Computed values

According to r2SCAN meta-GGA, the Pd-Al-Sn compound Pd<sub>6</sub>AlSn (Amm2) has a unit cell volume (48 atoms) of 733.5 Å³. According to r2SCAN meta-GGA, SnSeS (P2<sub>1</sub>/m) has a unit cell volume of 157.7 Å³ and a number of formula units Z of 2.